Calculated properties

Formula; Symmetry; Functional; Result
Al₄In₄Cu₈BiTe₁₅; P1; HSEsol; conventional cell volume (32 atoms) 903.0 Å³
W₂Si; I4/mcm; optB86b-vdW; cell volume V (Z = 4) 174.0 Å³
cesium perchlorate (CsClO₄); P4/nmm; r²SCAN; "unit cell volume 221.6 Å³; number of formula units Z 2; volume per atom 18.47 Å³"
In₄Ba₅Te₄S₇; Imm2; r²SCAN; "cell volume 1294 Å³; number of atoms in the cell 40; volume per atom 32.36 Å³"
SnInCu; I4mm; r²SCAN; "cell volume 124.5 Å³; number of atoms in the cell 6"
FeMn₂Ba₃O₉; P3m1; r²SCAN; unit cell volume (15 atoms) 183.2 Å³
SnAg₂KBr₈; P1̄; r²SCAN+rVV10; "unit cell volume 364.0 Å³; number of atoms in the cell 12"
SiI₃At; Pmn2₁; rev-vdW-DF2; "cell volume 430.9 Å³; number of formula units Z 2"
HfZrPtAu; P4mm; HSE06; cell volume (Z = 1) 76.36 Å³
SiIn; P63mc; GGA-PBE; "unit cell volume 110.1 Å³; number of formula units Z 2"
Ni₆Ca₂SiP; R3̄m; r²SCAN; "unit-cell volume (hexagonal axes) 457.8 Å³; number of formula units Z 3"
NiRh₄Si₂; R3̄m; GGA-PBEsol; "unit cell volume (hexagonal axes) 275.6 Å³; number of atoms in the cell 21"